Calculated properties

formula & space group & method & theoretical electronic band gap [eV] \\
\hline
hexagonal W2Zr3N5 & P-6m2 & DFT-LDA & 0.00 \\
orthorhombic RbPtWO6 & Imma & HSE & 0.07 \\